| Formula | Method | Temperature derivative of the conduction band minimum energy at room temperature without thermal expansion [meV/K] | CBM ZPR (fixed lattice) [meV] | CBM renormalization at room temperature without thermal expansion [meV] |
|---|---|---|---|---|
| CdI2-type hafnium diselenide | r²SCAN | -0.07 | -28 | -37 |
| sodalite-type Cd4Al6O12Te | r²SCAN | -0.27 | -115 | -167 |